DFT results

compound & symmetry & theory & remark & result \\
\hline
Ca2MnMoO6 & #87 & GGA-PBEsol & doubtful & cell volume (Z = 2) 218.1 Å³ \\
IrCuAl & #156 & GGA-PBEsol & - & unit cell volume 40.18 Å³; number of atoms in the cell 3 \\
Sc4FeIr & #123 & PET-OMat-S (machine-learned potential) & - & volume of the unit cell (Z = 1) 117.4 Å³ \\
TiMoReS6 & #8 & rev-vdW-DF2 & - & cell volume V (Z = 2) 320.6 Å³ \\
KCu2BiCl6 & #148 & PBEsol+D3(BJ) & doubtful: it relaxed to a cell whose proportions differ from the given one's by over 8% & unit cell volume (hexagonal axes) 788.9 Å³; number of atoms in the cell 30 \\
Co2Fe6VO8(PO4)3 & #5 & r²SCAN+U & - & unit-cell volume 729.0 Å³; number of formula units Z 2 \\
Sc2AsSb & #123 & r²SCAN & - & conventional cell volume 92.55 Å³; number of formula units Z 1 \\
LiCdP & #166 & SCAN & - & unit cell volume (hexagonal axes) 341.2 Å³; number of atoms in the cell 18 \\
NbAlMo6 & P4/mmm & PET-OMat-S (machine-learned potential) & - & unit cell volume 127.5 Å³; number of formula units Z 1 \\
PtPd & #141 & PET-MAD-S 1.6 (machine-learned potential) & - & unit cell volume 121.1 Å³; number of atoms in the cell 8 \\
rock-salt strontium telluride & - & r²SCAN & - & unit cell volume (8 atoms) 301.1 Å³ \\
C3H19NNa2O12P2 & #2 & r²SCAN+rVV10 & - & unit cell volume (Z = 2) 637.3 Å³; volume per atom 8.170 Å³ \\